Computed values

crystal  space group  system  functional  remark  result  expt.
Sm₂ReC₂  Pnma, No. 62  -  r2SCAN  -  resistivity times mean free path along worst axis 37.6 ×10⁻¹⁶ Ω m²  -
CsSrPrBr6  P-31c  -  r2SCAN+rVV10  -  distance to the next valence band 0.00 eV  -
RhPdAgIn  F-43m, No. 216  -  r2SCAN  -  interband ε2 (3 eV) 9.9; interband ε2 (5 eV) 5.3  -
CaMn₂F₆  P-3m1, No. 164  -  r2SCAN+U  -  shear modulus 38 GPa; Young's modulus 101 GPa  -
Mn₄RhS₈  C2/m, No. 12  at 600 K  r2SCAN  -  lattice thermal conductivity 2.6 W/(m K); isotopically pure lattice thermal conductivity 2.7 W/(m K); lattice thermal conductivity in 100 nm grains 2.1 W/(m K); lattice thermal diffusivity 1.2 mm²/s; isochoric heat capacity 2.30 MJ/(m³ K); heat capacity weighted anharmonic linewidth percent of frequency 2.9  -
spinel MgRh₂O₄  -  n-type conduction  HSE06+SOC  -  Seebeck coefficient at 300 K (doping 1e+18 per cm³) -588 μV/K; Seebeck coefficient at 300 K (doping 1e+19 per cm³) -390 μV/K; Seebeck coefficient at 300 K (doping 1e+20 per cm³) -201 μV/K; Seebeck coefficient at 300 K (doping 1e+21 per cm³) -63 μV/K  -
ZnSbF5  C2/c  -  HSE06  -  calculated least direct gap 5.89 eV; calculated band gap with spin-orbit coupling 5.85 eV; calculated least direct gap with spin-orbit coupling 5.85 eV  -
La2Nd2Ir11  P-3m1  -  r2SCAN  -  density 16.00 g/cm³; states at Fermi level 0.721 per eV per atom  -
TaNbSb₂  C2/m, No. 12  -  r2SCAN+rVV10  -  density 9.96 g/cm³; energy above competing phases 89 meV/atom; cohesive energy 5.39 eV/atom; states at Fermi level 0.47 per eV per atom  -
Cd₃PuO₆  R-3, No. 148  -  HSE06  -  calculated band gap 2.50 eV  -
Cs₂AgAuCl₆  I4/mmm, No. 139  -  r2SCAN+rVV10 and r2SCAN  -  strongest infrared line 110 cm-1; strongest infrared line's intensity 218 km/mol; total infrared intensity 713 km/mol; highest polar longitudinal frequency 328 cm-1  -
ZnO  R3m, No. 160  -  r2SCAN  signs depend on the cell's orientation  piezoelectric strain coefficient (d15) -12.9 pC/N; piezoelectric strain coefficient (d22) 1.7 pC/N; piezoelectric strain coefficient (d31) -5.0 pC/N; piezoelectric strain coefficient (d33) 10.0 pC/N  -
Pd₇Pt₂  P-31m, No. 162  -  r2SCAN  -  log moment slope with log volume 2.67; hydrostatic bulk modulus 199 GPa  -
ScMg₃Zr₃  P6₃/m, No. 176  -  r2SCAN  -  nearest neighbours (Mg–Zr) 3.12 Å; nearest neighbours (Sc–Zr) 3.12 Å  -
V₆O₇F₅  Pm, No. 6  -  r2SCAN+U  -  resistivity times mean free path along worst axis 177 ×10⁻¹⁶ Ω m²; spin polarisation of current 100 %  -
Cs4Sb2IBrCl10  P4mm  -  HSEsol  -  calculated band gap with spin-orbit coupling 0.86 eV; density 3.71 g/cm³; energy above competing phases 11 meV/atom  -
CsK₂AgO  P4/mmm, No. 123  -  r2SCAN+rVV10 shifted to the HSE06 gap  -  refractive index at long wavelengths 2.15; electronic permittivity 4.61; refractive index at 589 nm 2.36; birefringence at long wavelengths 0.038; birefringence at 589 nm 0.102; onset of direct absorption at 1 per μm 1.39 eV  -
Y6Au2Se  P21/c  -  r2SCAN  -  resistivity times mean free path along worst axis 56.8 ×10⁻¹⁶ Ω m²; spin polarisation of current -33 %  -
TaVSn2  I4mm  -  vdW-DF3-opt1  -  density of states within about 0.4 eV of the Fermi level 0.801 states/eV per atom; energy of mixing from VSn and TaSn in the I4/mmm structure 16.94 meV/atom  -
Ni2Cu  P-3m1  -  r2SCAN  -  states at the Fermi level 1.13 per eV per atom  -
K₂PdAs₂  Cmcm, No. 63  -  r2SCAN+rVV10  -  mean phonon frequency (K) 107 cm-1; mean phonon frequency (Pd) 122 cm-1; mean phonon frequency (As) 144 cm-1  -
BN  P-6m2  +1.5% uniaxial strain along [0001], other dimensions held  LDA  -  energy relative to the unstrained cell 0.044 meV/atom; uniaxial stress, positive in tension 0.417 GPa  -
Rh  P63/mmc  -  r2SCAN  metallic, and in good metals electrons carry most of the heat  electronic thermal conductivity by Wiedemann Franz at 300 K 92 W/(m K); bulk over shear modulus 1.98; longitudinal sound speed 6.16 km/s; transverse sound speed 3.39 km/s; mean sound speed 3.77 km/s; Debye temperature 469 K; minimum lattice thermal conductivity 1.3 W/(m K)  Rh (Fm-3m): longitudinal speed of sound = 6190 m/s, transverse speed of sound = 3470 m/s, Debye temperature = 478 K (calorimetric, low-temperature limit)
Mg₃MnI₈  R-3m, No. 166  -  r2SCAN+U+rVV10  -  field gradient Vzz (Mg) -0.008 ×10²¹ V/m²; field gradient's asymmetry (Mg) 0.67; quadrupole coupling size (Mg) 0.039 MHz; highest NQR line (Mg) 0.011 MHz; field gradient Vzz (Mn) -0.027 ×10²¹ V/m²; field gradient's asymmetry (Mn) 0.34  -